At the r2SCAN level, ScAu2Ga4 (space group R-3m) shows a cell volume (hexagonal axes, 21 atoms) of 376.4 Å³ and a volume per atom of 17.93 Å³.